When S<sub>4</sub>Se<sub>2</sub>Ta<sub>2</sub>W (No. 156) is calculated with HSE06, the largest sphere-integrated Ta moment magnitude is 0.37 μ_B.
When PrGdH2Br4 (P-6m2) is calculated with r2SCAN+rVV10 shifted to the HSE06 gap (remark: 4f levels left out), the direct optical absorption onset E<sub>onset</sub> at 1 μm⁻¹ is 4.66 eV, the calculated onset–gap separation (E<sub>onset</sub> − E<sub>gap</sub>) is 0.15 eV, the direct optical absorption onset E<sub>onset</sub> at 10 μm⁻¹ is 5.29 eV, the α at 589 nm (direct transitions only) is 0.00 per μm and the ideal solar cell efficiency for a 0.5 μm thick absorber with direct absorption only is 0.0 %.
We ran r2SCAN shifted to the HSE06 gap on AgH<sub>2</sub>InO<sub>8</sub>P<sub>2</sub> (No. 14) and found that its direct optical absorption onset E<sub>onset</sub> at 1 μm⁻¹ is 5.68 eV, its calculated onset–gap separation (E<sub>onset</sub> − E<sub>gap</sub>) is 1.24 eV, its direct optical absorption onset E<sub>onset</sub> at 10 μm⁻¹ is 7.33 eV, its α at 589 nm (direct transitions only) is 0.00 per μm and its ideal solar cell efficiency for a 0.5 μm thick absorber with direct absorption only is 0.0 %.
When a neutral aluminum monovacancy (V<sub>Al</sub>) (next to 5 As) in Al<sub>5</sub>As<sub>3</sub>GaN<sub>3</sub> (No. 1) (24-atom host supercell) is calculated with SCAN+rVV10, the electronic DOS in a window of about ±0.4 eV centered on the Fermi energy is 0.197 states/eV per atom.
We ran r2SCAN on Pt<sub>12</sub>Y<sub>3</sub>Zr (No. 123) and found that its ρ × λ (worst axis) is 18.7 ×10⁻¹⁶ Ω m².
We ran r2SCAN on NiIr2S4 (Fd-3m) and found that its net magnetic moment μ is 0.00 Bohr magnetons per atom.
In experiments on HfO2 (P21/c), the band gap is 6.0 eV (monoclinic, approximate). When monoclinic hafnium oxide (No. 14) (geometry optimized with r2SCAN) is calculated with HSE06 with spin-orbit coupling, the calculated bandgap energy is 5.69 eV.
We ran PET-OMAD-S (machine-learned potential) on Mg<sub>2</sub>ScY<sub>3</sub> (No. 123) (uniaxially strained by -1.5% along [100]) and found that its lowest zone-centre optic mode frequency (negative when imaginary) is 79.12 cm⁻¹.
When orthorhombic O<sub>3</sub>SrTc (double counting: following, bands: r2scan, kelvin: 600) is calculated with r2SCAN+DMFT at 600 K, the minimum of the magnetic-ion character at the VBM and at the CBM (DMFT, 0 if gapless or if the gap is set by a wide band) is 70 %.
We ran HSE06 on the (010) surface of Al2(SO4)(OH)3Cl·6H2O (C2/c) (ending in 2 H over 2 O, from the bulk band edges) and found that its surface ionization potential (IP) is 8.24 eV.
When C<sub>5</sub>H<sub>7</sub>N<sub>3</sub>O<sub>2</sub>S (No. 14) is calculated with HSE06, the calculated bandgap energy is 4.65 eV.
We ran MACE-MPA-0 (machine-learned potential) on AsGaIn<sub>5</sub>P<sub>5</sub> (No. 156) and found that its lowest zone-centre optic mode frequency (negative when imaginary) is 32.09 cm⁻¹.
When amorphous Ni75Cu17Si8 is calculated with r2SCAN (remark: a learned potential made the glass; some cells are partly ordered), the c<sub>v</sub> (harmonic, 100 K) is 0.236 kJ/(kg K), the c<sub>v</sub> (harmonic, 150 K) is 0.319 kJ/(kg K), the c<sub>v</sub> (harmonic, 200 K) is 0.362 kJ/(kg K), the c<sub>v</sub> (harmonic, 250 K) is 0.386 kJ/(kg K), the c<sub>v</sub> (harmonic, 300 K) is 0.400 kJ/(kg K) and the c<sub>v</sub> (harmonic, 400 K) is 0.416 kJ/(kg K).
We ran r2SCAN on BaCaAu2P2 (P-3m1) and found that its bulk modulus B is 71 GPa.
When a (01-11) slab of potassium hexafluoroiridate(IV) (No. 164) (terminated by 2 F over F, from the bulk band edges) is calculated with HSE06, the CBM depth below vacuum is 5.55 eV.
In the lab, GaP (F-43m) shows a longitudinal speed of sound of 6.33 km/s, a transverse speed of sound of 3.75 km/s and a Debye temperature of 435 K. We ran vdW-DF2 on gallium phosphide and found that its compressional wave velocity v<sub>p</sub> is 5.73 km s⁻¹, its shear sound velocity is 3.51 km s⁻¹ and its Debye temperature is 407 K.
We ran r2SCAN+rVV10 on TlCaTaS4 (P21/m) and found that its formation energy per atom is -1.32 eV/atom.
When Ag<sub>4</sub>CaGa<sub>2</sub>Mg (No. 166) is calculated with r2SCAN, the Re ε<sub>r</sub> at 633 nm wavelength is -14 and the ε″(633 nm) is 14.
We ran HSE06 on gold incorporated on the yttrium site (Au<sub>Y</sub>) in a-O<sub>0.6</sub>Y<sub>0.4</sub> (averaged over sites) (remark: this method missed its lab check; a learned potential made the glass) and found that its vertical (Franck–Condon) -2 → -1 transition level above the VBM is 0.69 eV and its vertical trap depth below the conduction band edge for q = -2 → -1 is 4.51 eV.
When NaCu(SO4)2 (C2/m) is calculated with r2SCAN, the cell volume per atom is 11.8 Å³ per atom.
When RbS<sub>4</sub>TiV (No. 8) is calculated with r2SCAN, the energy above the convex hull is 17 meV/atom, the atomisation energy per atom is 4.59 eV/atom and the density is 3.12 g cm⁻³.
When Cl<sub>6</sub>CsCuTl (No. 5) is calculated with r2SCAN+U+rVV10, the mean Bader basin volume V<sub>Bader</sub> of Cs is 38.8 Å³, the mean Bader basin volume V<sub>Bader</sub> of Tl is 17.9 Å³, the mean Bader basin volume V<sub>Bader</sub> of Cu is 11.1 Å³ and the mean Bader basin volume V<sub>Bader</sub> of Cl is 31.4 Å³.
When bismuth incorporated on the niobium sublattice (Bi<sub>Nb</sub>) (site 2 of 2) in NbPt<sub>3</sub> (No. 11) (on 1 of 8 sublattice sites) is calculated with r2SCAN, the ΔE<sub>sub</sub> is 3.18 eV.
When BaF<sub>8</sub>K<sub>2</sub>Y (No. 119) is calculated with HSE06, the calculated bandgap energy is 0.32 eV.